Compound & Symmetry & Theory & Remark & Result \\
\hline
Cu$_{2}$CdGeSe$_{3}$S & Cm & r²SCAN & - & Fröhlich α (electrons) 0.117; electron polaron binding energy 2.9 meV; electron effective mass including polaronic renormalisation 0.065 m₀; hole–LO-phonon Fröhlich coupling α$_{h}$ 0.361; polaronic binding energy of a hole 8.9 meV; effective longitudinal optical phonon frequency 25 meV \\
Se-Si glass (17 at.% Si, balance Se) & - & r2SCAN+rVV10 & a learned potential made the glass & harmonic specific heat at 100 K 0.227 J/(g K); harmonic specific heat at 150 K 0.272 J/(g K); harmonic specific heat at 200 K 0.299 J/(g K); harmonic specific heat at 250 K 0.316 J/(g K); harmonic specific heat at 300 K 0.326 J/(g K); harmonic specific heat at 400 K 0.337 J/(g K) \\